{"formula": "cubic hafnium(IV) nitride", "sg": "I-43d, No. 220", "case": "neutral vacant N site (Va_N), μ_N at the N-rich limit", "xc": "r²SCAN", "formation energy [eV]": 3.2}
{"formula": "La4O4TeS", "sg": "Cmmm, No. 65", "case": "biaxially strained by +1.6% in the (100) plane", "xc": "B3PW91", "calculated energy gap [eV]": 3.6}
{"formula": "Co2Ga2Sn", "sg": "P-3m1", "xc": "PBEsol+DMFT", "maximum long-time d-shell magnetic moment in the paramagnetic phase [μ_B]": 0.179, "instantaneous d-shell moment (maximum over sites) [μ_B]": 1.359, "mass enhancement factor": 1.378}
{"formula": "Ta6ReTc", "sg": "I4/mmm, No. 139", "xc": "r²SCAN", "EFG Vzz (Re) [×10²¹ V/m²]": -10.2, "electric field gradient asymmetry η at the rhenium nucleus": 0.00, "size of the Re NMR quadrupolar coupling CQ [MHz]": 479, "max. NQR freq. (Re) [MHz]": 144, "EFG Vzz (Tc) [×10²¹ V/m²]": -3.48, "electric field gradient asymmetry η at the technetium nucleus": 0.00}
{"formula": "RbK2Rh9In3Sn8", "sg": "P-6m2, No. 187", "xc": "r2SCAN+rVV10", "incompressibility [GPa]": 37}
{"formula": "B32 LiGa", "case": "hole carriers", "xc": "r2SCAN+SOC", "remark": "The undoped crystal's own electrons and holes change the coefficient by 10 μV/K or more up to 10²⁰ per cm³ at 300 K, up to 10²⁰ at 600 K and up to 10²⁰ at 900 K, and the second set's often at heavier doping and lower temperature too. Those values, of which some even have their sign reversed, hang on the overlap, and on giving electrons and holes the same relaxation time. r2SCAN can close a real gap. HSE06 gives these bands no gap", "maximum power factor divided by relaxation time at 300 K [×10¹⁰ W/(m K² s)]": 4.4, "maximum power factor divided by relaxation time at 600 K [×10¹⁰ W/(m K² s)]": 14, "maximum power factor divided by relaxation time at 900 K [×10¹⁰ W/(m K² s)]": 26}
{"formula": "CrB-type LaGa", "xc": "r²SCAN", "average interband ε2 from 800 to 2500 nm": 30.9, "volume-normalized absorption cross-section of a small spherical particle in water, averaged over λ = 700–1350 nm [μm² per μm³]": 5.7, "volume-normalized absorption cross-section of a small spherical particle in water, averaged over λ = 400–700 nm [μm² per μm³]": 17.6}
{"formula": "bixbyite yttrium oxide", "case": "Y-site Ge adjacent to O-site F (Ge_Y–F_O)", "xc": "HSE", "remark": "some electrons of F_O–Ge_Y(-4) may be the host's own; the host may rearrange around F_O–Ge_Y(-4); some electrons of Ge_Y(-3) may be the host's own", "pairing energy (> 0 is attractive) for F_O^{-1} + Ge_Y^{-3} → (F_O–Ge_Y)^{-4} [eV]": 0.87}
{"formula": "Fr6SnBr8", "sg": "R-3, No. 148", "xc": "r2SCAN+rVV10", "energy above the hull (EAH) [meV per atom]": 41, "crystal density [g/cc]": 5.18, "ΔEf with SOC [eV atom⁻¹]": -1.731}
{"formula": "MgNiIr2B", "sg": "P4/mmm", "xc": "r²SCAN", "absorptive part of the interband relative permittivity at 0.5 eV": 36, "absorptive part of the interband relative permittivity at 0.75 eV": 37, "absorptive part of the interband relative permittivity at 1 eV": 29, "absorptive part of the interband relative permittivity at 1.25 eV": 27, "absorptive part of the interband relative permittivity at 1.5 eV": 28, "absorptive part of the interband relative permittivity at 2 eV": 17}
{"formula": "TaNbNi14", "sg": "P4/mmm, No. 123", "xc": "r2SCAN+SOC", "orbital contribution to the Nb magnetic moment with spins oriented along the c axis [μ_B]": -0.002, "Nb orbital magnetic moment (spin quantization axis along a) [μ_B]": -0.001}
{"formula": "Rb3UTe4", "sg": "P2/c", "xc": "r2SCAN+rVV10 shifted to the HSE06 gap", "index of refraction for b-polarized light (589 nm)": 2.60, "refractive index n at 30° from [100] (λ = 589 nm)": 2.45, "refractive index at 589 nm at 50° to the c axis": 2.78}